{"formula": "rhombohedral CdGd3O", "sg": "R-3m", "case": "-2% uniaxial strain along [0001]", "xc": "HSE", "magnetic moment [μB/atom]": 0.00}
{"formula": "rhombohedral CdAl4As4S", "sg": "R3m", "case": "neutral vacancy on the Cd sublattice (V(Cd)), Cd-rich", "xc": "r²SCAN", "formation energy without structural relaxation [eV]": 3.35}
{"formula": "trigonal Ca3Pt2Zn2P4", "sg": "P-3m1", "xc": "r²SCAN", "450 nm reflectance [%]": 29, "550 nm reflectance [%]": 26, "633 nm reflectance [%]": 47, "650 nm reflectance [%]": 48}
{"formula": "orthorhombic BaZnOSe", "sg": "Cmcm", "case": "holes", "xc": "HSE06+SOC", "largest ratio of power factor to scattering time at 300 K [×10¹⁰ W/(m K² s)]": 4.3, "largest ratio of power factor to scattering time at 600 K [×10¹⁰ W/(m K² s)]": 12, "largest ratio of power factor to scattering time at 900 K [×10¹⁰ W/(m K² s)]": 21}
{"formula": "triclinic Fe5Ti3O12", "sg": "P1", "xc": "HSE", "maximum magnitude of the atomic-sphere moment μ(Fe) [μB]": 3.96, "maximum magnitude of the atomic-sphere moment μ(O) [μB]": 0.11}
{"formula": "trigonal Mn2PS6", "sg": "P-31m", "xc": "r2SCAN+rVV10", "average electron effective mass [m_e]": 1.10}
{"formula": "monoclinic NaCaSiO3(OH)", "sg": "P21", "xc": "r²SCAN", "energy separation between the two highest valence bands [eV]": 0.00}
{"formula": "monoclinic K3Pu(PO4)2", "sg": "P21/m", "xc": "r²SCAN", "mh* along b [m_e]": 22}
{"formula": "hexagonal Ti2RuAl3", "sg": "P63/mmc", "xc": "r²SCAN", "ε2 at 0.5 eV excluding the intraband (Drude) term": 47, "ε2 at 0.75 eV excluding the intraband (Drude) term": 44, "ε2 at 1 eV excluding the intraband (Drude) term": 40, "ε2 at 1.25 eV excluding the intraband (Drude) term": 40, "ε2 at 1.5 eV excluding the intraband (Drude) term": 36, "ε2 at 2 eV excluding the intraband (Drude) term": 20}
{"formula": "NaUBr6", "sg": "C2/c", "xc": "r2SCAN+rVV10", "hull distance [meV/atom]": 0.0, "cohesive energy per atom [eV/atom]": 3.53, "ρ [g/cm³]": 4.56, "spin-orbit-corrected formation energy per atom [eV/atom]": -1.544}
{"formula": "tetragonal ScHfRhZn", "sg": "P4mm", "xc": "r²SCAN", "volume per atom [Å³ per atom]": 17.6}
{"formula": "cubic HfPdAgIn", "sg": "F-43m", "case": "Cd dopant on an In site (Cd(In)), 1 in 8", "xc": "r²SCAN", "density of states N(E) averaged over approximately EF ± 0.4 eV [states/eV per atom]": 0.405}
{"formula": "SrAl9ZrO15(BO3)", "sg": "P63", "xc": "r²SCAN", "ρ [g/cm³]": 4.25, "formation energy with respect to competing phases [meV/atom]": -2, "cohesive energy per atom [eV/atom]": 6.56}
{"formula": "orthorhombic Na5NbS4Cl2", "sg": "Amm2", "xc": "HSE", "theoretical electronic band gap [eV]": 3.20}
{"formula": "tetragonal ordered CeOI0.75Br0.25", "sg": "P4mm", "xc": "r2SCAN+rVV10", "mean Ce Bader volume [Å³]": 19.2, "mean O Bader volume [Å³]": 12.9, "mean I Bader volume [Å³]": 43.7, "mean Br Bader volume [Å³]": 34.2}
{"formula": "SrV6O11", "sg": "P63/mmc", "case": "(0001) surface, ending in V over 4 O", "xc": "r²SCAN", "vacuum work function [eV]": 3.94}
{"formula": "tetragonal Ca2YIn2", "sg": "P4/mbm", "xc": "r²SCAN", "magnetization [T]": 0.053, "spin polarization of the density of states at the Fermi level [%]": 23}
{"formula": "monoclinic NpHf2Se6", "sg": "C2/m", "xc": "r2SCAN+rVV10", "maximum spin moment within an atomic sphere [μB]": 3.04}
{"formula": "trigonal ordered Mg0.25Hg0.25Zn0.5S", "sg": "P3m1", "xc": "r²SCAN", "average electron effective mass [m_e]": 0.19}
{"formula": "Heusler MgNi2In", "sg": "Fm-3m", "xc": "r²SCAN", "reflectance trough wavelength [nm]": 490, "reflectivity at the dip [%]": 30}
{"formula": "NaYTiO4", "sg": "Pbcm", "case": "electrons", "xc": "r2SCAN+SOC", "Seebeck coefficient S at T = 300 K and doping concentration 1e+18 cm⁻³ [μV/K]": -570, "Seebeck coefficient S at T = 300 K and doping concentration 1e+19 cm⁻³ [μV/K]": -372, "Seebeck coefficient S at T = 300 K and doping concentration 1e+20 cm⁻³ [μV/K]": -176, "Seebeck coefficient S at T = 300 K and doping concentration 1e+21 cm⁻³ [μV/K]": -30}
{"formula": "L21 CrCo2Al", "case": "+1% biaxial strain in the (001) plane", "xc": "HSE", "remark": "without LO-TO splitting", "highest-frequency Γ mode without LO–TO splitting [cm^-1]": 352}
{"formula": "Ba8Zn2In3", "sg": "P2/m", "xc": "r²SCAN", "mean Ba Bader volume [Å³]": 37.5, "mean Zn Bader volume [Å³]": 44.5, "mean In Bader volume [Å³]": 49.7}
{"formula": "orthorhombic YCuAl2", "sg": "Cmcm", "xc": "r²SCAN", "real relative permittivity (n² − k²) at 633 nm": -0.38, "imaginary part of the relative permittivity at 633 nm": 11}
{"formula": "orthorhombic Ag2InSbS4", "sg": "Pmn21", "xc": "r2SCAN+rVV10", "electric field gradient Vzz at Ag [×10²¹ V/m²]": -4.45, "silver electric field gradient (EFG) asymmetry parameter": 0.86, "electric field gradient Vzz at In [×10²¹ V/m²]": -8.36, "indium electric field gradient (EFG) asymmetry parameter": 0.30, "magnitude of e²qQ/h at the In site [MHz]": 156, "highest NQR transition frequency for In [MHz]": 25.8}
{"formula": "tetragonal AgCuAl2Te4", "sg": "I-42m", "case": "holes", "xc": "HSE06+SOC", "Seebeck coefficient S at T = 900 K and doping concentration 1e+18 cm⁻³ [μV/K]": 622, "Seebeck coefficient S at T = 900 K and doping concentration 1e+19 cm⁻³ [μV/K]": 426, "Seebeck coefficient S at T = 900 K and doping concentration 1e+20 cm⁻³ [μV/K]": 246, "Seebeck coefficient S at T = 900 K and doping concentration 1e+21 cm⁻³ [μV/K]": 113}
{"formula": "tetragonal TlSe", "xc": "r2SCAN+rVV10", "C11 [GPa]": 47.6, "C12 [GPa]": 19.2, "C13 [GPa]": 18.6, "C33 [GPa]": 74.7, "C44 [GPa]": 13.5, "C66 [GPa]": 13.6}
{"formula": "BaAu2GeTe4", "sg": "I222", "xc": "r2SCAN+SOC", "remark": "The undoped crystal's own electrons and holes change the coefficient by 10 μV/K or more up to 10¹⁹ per cm³ at 300 K, up to 10²⁰ at 600 K and up to 10²⁰ at 900 K, and the second set's often at heavier doping and lower temperature too. Those values hang on the overlap, and on giving electrons and holes the same relaxation time. r2SCAN can close a real gap. HSE06 gives these bands a gap of 0.11 eV", "intrinsic conductivity normalised by the relaxation time τ at 300 K [×10¹⁸ per Ω m s]": 3.1, "intrinsic conductivity normalised by the relaxation time τ at 600 K [×10¹⁸ per Ω m s]": 5.3, "intrinsic conductivity normalised by the relaxation time τ at 900 K [×10¹⁸ per Ω m s]": 7.6}
{"formula": "orthorhombic RbKMgH4", "sg": "Cmcm", "xc": "r²SCAN", "theoretical direct gap Eg^dir [eV]": 4.18}
{"formula": "rhombohedral CdAlSbSe", "sg": "R3m", "xc": "r2SCAN+rVV10 shifted to the HSE06 gap", "theoretical onset–gap separation (E_onset − E_gap) [eV]": 0.56, "photon energy hν at the 10 per micron onset of direct absorption [eV]": 3.00, "optical absorption coefficient for vertical transitions at a wavelength of 589 nm [per μm]": 2.3, "η_max of an ideal 0.5 μm thick solar cell (direct transitions only) [%]": 22.5}
{"formula": "ZnBeGeSiN4", "sg": "Pmn21", "xc": "HSE", "volume per atom [Å³ per atom]": 9.7}
{"formula": "VPd6Bi", "sg": "P4/mmm", "xc": "r²SCAN", "DOS at EF [per eV per atom]": 0.56}